- ScCd2BiO6 (R3, #146): r2SCAN+D3(BJ)-ATM unit cell volume (hexagonal axes) 385.7 Å³, number of atoms in the cell 30, volume per atom 12.86 Å³
- HfAgGa2 (P4/mmm, #123): MACE-MPA-0 (machine-learned potential) cell volume V 70.10 Å³, number of atoms in the cell 4
- YSc2N3 (Immm): rev-vdW-DF2 unit-cell volume 149.8 Å³, number of formula units Z 2
- wurtzite ZnTe (P63mc): LAK volume of the unit cell (4 atoms) 120.6 Å³
- AuC2N3 (Cmcm, #63): r2SCAN+D3(BJ) cell volume V 326.8 Å³, number of atoms in the cell 24
- K2CdTiO4 (I-4, #82): DFT-LDA unit-cell volume 263.1 Å³, number of formula units Z 2
- CoNi12Au3 (P4/mmm, #123): HSE (remark: doubtful: the cell isn't fully relaxed) cell volume (16 atoms) 206.2 Å³
- ZrSiTe (P4/nmm, #129): PET-MAD-S 1.6 (machine-learned potential) (remark: doubtful: it relaxed to a cell whose proportions differ from the given one's by over 8%) unit cell volume (Z = 2) 139.4 Å³
- HoAu2 (I4/mmm, #139): PBE0 conventional cell volume 123.1 Å³, number of atoms in the cell 6
- Ti2CuNiAl8 (P4/mmm, #123): SevenNet-l3i5 (machine-learned potential) unit cell volume (Z = 1) 213.0 Å³, volume per atom 17.75 Å³
- Cu3Au-type Pt3In: r2SCAN+SOC unit-cell volume 64.63 Å³, number of formula units Z 1
- RhSn (P6_3/mmc, #194): GGA-PBEsol unit cell volume 75.02 Å³, number of formula units Z 2